First-principles data

According to DFT-LDA, Ga4Se3S (space group P3m1) has a directionally averaged hole effective mass (harmonic mean) of 0.260 mₑ.
At the GGA-PBEsol level, MgCdZn4O6 (space group P3m1) (+1.5% uniaxial strain along [1-100]) (remark: doubtful: the gap is so narrow that the bands may be inverted) shows a directionally averaged hole effective mass (harmonic mean) of 0.532 mₑ.
According to r²SCAN, ZnTeO4 (space group P2/c) (remark: doubtful) has a directionally averaged hole effective mass (harmonic mean) of 1.696 mₑ.
At the GGA-PBE level, Mg2ScTaO6 (space group Pmm2) (remark: doubtful) shows a directionally averaged hole effective mass (harmonic mean) of 2.590 mₑ.
At the DFT-LDA level, GeSiN2O (space group Cm) (-2.25% biaxial strain in the (100) plane, other dimensions held) shows a directionally averaged hole effective mass (harmonic mean) of 1.837 mₑ.
At the r²SCAN level, LuScSi2O7 (space group C2) shows a directionally averaged hole effective mass (harmonic mean) of 3.115 mₑ.
At the optB88-vdW level, zinc-blende AlSb (+2.25% uniaxial strain along [111], other dimensions held) shows a directionally averaged hole effective mass (harmonic mean) of 0.151 mₑ, an energy difference ΔE with respect to the unstrained lattice of 4.549 meV/atom and an axial stress under uniaxial loading (tensile positive) of 2.138 GPa. In experiments on unstrained AlSb (zincblende, F-43m), the hole mass is 0.4 m_e (300 K).
At the GLLB-SC level, MgCdZn2S4 (space group P3m1) (-3% uniaxial strain along [0001], other dimensions held) shows a directionally averaged hole effective mass (harmonic mean) of 0.617 mₑ.
According to r²SCAN, KSnP (space group P6_3mc) has a directionally averaged hole effective mass (harmonic mean) of 0.455 mₑ.
According to GGA-PBE, wurtzite AlN (+1.5% biaxial strain in the (0001) plane) has a directionally averaged hole effective mass (harmonic mean) of 0.642 mₑ, an energy difference ΔE with respect to the unstrained lattice of 6.340 meV/atom and a half-trace of the in-plane stress tensor (compression negative) of 6.328 GPa.
According to GGA-PBEsol, YAlN2 (space group P4/nmm) (remark: doubtful: the gap is so narrow that the bands may be inverted) has a directionally averaged hole effective mass (harmonic mean) of 0.398 mₑ.
At the r²SCAN level, fluorite-type HgF2 (at 3 GPa) shows a directionally averaged hole effective mass (harmonic mean) of 2.413 mₑ.
According to GGA-PBEsol, Li8S3O (space group Pm-3m) (+2.25% biaxial strain in the (001) plane) (remark: doubtful) has a directionally averaged hole effective mass (harmonic mean) of 0.763 mₑ.
At the GGA-PBEsol level, Ga3ScAl2N6 (space group P31m) (+1% biaxial strain in the (0001) plane) shows a directionally averaged hole effective mass (harmonic mean) of 1.015 mₑ, an energy difference ΔE with respect to the unstrained lattice of 2.468 meV/atom and a half-trace of the in-plane stress tensor (compression negative) of 3.694 GPa.
At the GGA-PBEsol level, a two-dimensional (2D) nanosheet of PtSe2 (+1% uniaxial strain in its plane, at right angles to a shortest lattice vector, other dimensions held) (remark: doubtful) shows a directionally averaged hole effective mass (harmonic mean) of 0.683 mₑ.
At the DFT-LDA level, ZnTe (space group F-43m) (-3.6% biaxial strain in the (001) plane) shows a directionally averaged hole effective mass (harmonic mean) of 0.171 mₑ. When unstrained ZnTe (zinc blende, F-43m) is measured, the hole mass is 0.6 m_e (single value).